Simulation summary

We ran r²SCAN+rVV10 with HSE06 band edges on the tetragonal Cu₂WS₄(001)/orthorhombic perovskite NdScO₃(100) heterojunction (remark: 4f levels left out) and found that its valence offset (film less substrate) is 0.65 eV and its conduction offset (film less substrate) is -3.17 eV. We ran r²SCAN+rVV10 with HSE06 band edges on the NaCl-type NdN(100)/monoclinic Lu₂WO₆(101) heterojunction (remark: 4f levels left out) and found that its valence offset (film less substrate) is 3.47 eV and its conduction offset (film less substrate) is -0.78 eV. When the rhombohedral Al₂O₃(01-12)/tetragonal Ba₂ZnN₂(110) heterojunction is calculated with r²SCAN+rVV10 with HSE06 band edges, the valence offset (film less substrate) is -3.05 eV and the conduction offset (film less substrate) is 3.96 eV. When the cubic ThO₂(110)/cubic BaSnO₃(110) heterojunction is calculated with r²SCAN+rVV10 with HSE06 band edges, the valence offset (film less substrate) is 0.282 eV and the conduction offset (film less substrate) is 3.73 eV. We ran r²SCAN+rVV10 with HSE06 band edges on Fm-3m LiBr(110) on P-62m CaP(10-10), fit 2 and found that its valence offset (film less substrate) is -2.76 eV and its conduction offset (film less substrate) is 2.34 eV. We ran r²SCAN+rVV10 with HSE06 band edges on the hexagonal CdS(10-10)/orthorhombic Mg₂SiO₄(100) heterojunction and found that its valence offset (film less substrate) is 1.20 eV and its conduction offset (film less substrate) is -3.39 eV. We ran r²SCAN+rVV10 with HSE06 band edges on the tetragonal AlGaAs₂(100) [zincblende (110)]/tetragonal CuAlSe₂(101) heterojunction, coincidence cell 3 and found that its valence offset (film less substrate) is 0.380 eV and its conduction offset (film less substrate) is -0.180 eV. We ran r²SCAN+rVV10 with HSE06 band edges on the cubic SrTiO₃(110)/sulvanite-type Cu₃VSe₄(110) heterojunction, coincidence cell 2 and found that its valence offset (film less substrate) is -2.25 eV and its conduction offset (film less substrate) is -0.616 eV. When I-42d CuBS2(110) on I-42d CuAlTe2(103) is calculated with r²SCAN+rVV10 with HSE06 band edges, the valence offset (film less substrate) is -0.400 eV and the conduction offset (film less substrate) is 0.226 eV. We ran r²SCAN+rVV10 with HSE06 band edges on the cubic LaAlO₃(110)/cubic BP(110) heterojunction and found that its valence offset (film less substrate) is -3.14 eV and its conduction offset (film less substrate) is -0.217 eV. When the zinc-blende BN(110)/t-HfO₂(100) heterojunction is calculated with r²SCAN+rVV10 with HSE06 band edges, the valence offset (film less substrate) is 1.76 eV and the conduction offset (film less substrate) is 1.25 eV. We ran r²SCAN+rVV10 with HSE06 band edges on the orthorhombic ScAlN₂(110) [wurtzite (10-10)]/cubic InAs(110) heterojunction and found that its valence offset (film less substrate) is -2.02 eV and its conduction offset (film less substrate) is 1.90 eV.